At the HSE06 fit to orders level, copper(I) ferrite (CuFeO₂) [P4₁2₁2] (transition: Néel) shows a MFA antiferromagnetic ordering temperature T_N by total-energy mapping with the HSE06 hybrid functional of 893 K, a paramagnetic Curie temperature θp by energy-mapping analysis with HSE06 of -916 K, a HSE06 spin-wave bandwidth from exchange constants fitted to magnetic orderings of 94 meV and a magnon velocity from HSE06 energy mapping of 27.1 km/s.